Ca2PCl (#166) by r2SCAN+rVV10 → volume of the unit cell (hexagonal axes, Z = 3) 300.4 Å³, volume per atom 25.03 Å³
PtSnO4 (C2/m) by r2SCAN+rVV10 → volume of the conventional unit cell 144.1 Å³, number of atoms in the cell 12
beta-PbO2 (P42/mnm) by DFT-LDA → unit cell volume (Z = 2) 81.74 Å³, volume per atom 13.62 Å³
Au3Cd5 (I4/mcm) by r²SCAN → cell volume V 633.0 Å³, number of atoms in the cell 32